DFT results

Calculations on hexagonal ZnIn2S4 [P-3m1] with r2SCAN+rVV10 yield a K0 of 39 GPa.
Calculations on MgTi2O4 [No. 227] with DFT (PBEsol) yield a K0 of 183 GPa.